r2SCAN+rVV10 run on rhombohedral copper indium oxide (01-12) on tetragonal platinum(II) sulfide (110) finished: work of separation = 0.83 J/m², shortest distance across = 2.63 Å, interface dipole = -0.72 eV
r2SCAN+rVV10 run on SnGeTe2 (space group R3m), neutral V_Te center, under Te-rich growth conditions, 3a site at x = 0, y = 0, z = 0.6 finished: unrelaxed formation energy = 2.62 eV